Simulation summary

Formula  Symmetry  Functional  Result
orthorhombic KNpTaO6  Imma  r²SCAN+U  cell volume V (36 atoms) 613.8 Å³
tetragonal LaRuAsO  P4/nmm  PET-OMat-S (machine-learned potential)  cell volume V 147.1 Å³; number of formula units Z 2
Sc2TcRu3  P63/mmc  r2SCAN  cell volume V (Z = 2) 195.4 Å³; volume per atom 16.28 Å³
trigonal Sr3Ta2TiO9  P-3m1  PBEsol  cell volume V 189.1 Å³; number of atoms in the cell 15; volume per atom 12.61 Å³